formula, symmetry, theory, result
TlScF6, R-3, HISS, "unit cell volume (hexagonal axes, 24 atoms) 424.5 Å³; volume per atom 17.69 Å³"
MoCu, P4/nmm, PET-OMAD-S (machine-learned potential), unit cell volume 54.50 Å³; number of formula units Z 2
Sn2GeSiN4, I-4, PET-OMAD-S (machine-learned potential), unit cell volume 218.6 Å³; number of formula units Z 2; volume per atom 13.66 Å³
KMnO2, I-42d, PBE, unit cell volume (Z = 4) 250.4 Å³; volume per atom 15.65 Å³
Cu2MgSiTe4, I-42m, r2SCAN+rVV10, unit cell volume 438.2 Å³; number of atoms in the cell 16; volume per atom 27.39 Å³
RbLiH2Br2Cl2, C2, AM05, unit cell volume 431.6 Å³; number of formula units Z 2
ordered ZrSSe0.5Te0.5, Cm, r2SCAN+rVV10, unit cell volume 310.7 Å³; number of atoms in the cell 12
wurtzite InAs, P63mc, LDA, unit cell volume 109.9 Å³; number of formula units Z 2
LuSbO4, P21/c, HSE06, unit cell volume (Z = 4) 292.1 Å³
W3Al2GeSi3, C2, r2SCAN, unit cell volume 254.9 Å³; number of formula units Z 2; volume per atom 14.16 Å³
AcGaGe, Imma, r2SCAN, unit cell volume (Z = 4) 309.5 Å³
HoCd2, P6/mmm, SevenNet-l3i5 (machine-learned potential), unit cell volume 73.44 Å³; number of atoms in the cell 3; volume per atom 24.48 Å³
La3Ni2In3, C2/m, r2SCAN, unit cell volume 399.8 Å³; number of formula units Z 2
ZrTa3C4, I4/mmm, HSE06, unit cell volume 182.4 Å³; number of atoms in the cell 16
TaNb2Ge6, C222, MACE-MPA-0 (machine-learned potential), unit cell volume (18 atoms) 292.9 Å³
Ca2Pt7Al12, P-6, r2SCAN, unit cell volume 354.1 Å³; number of atoms in the cell 21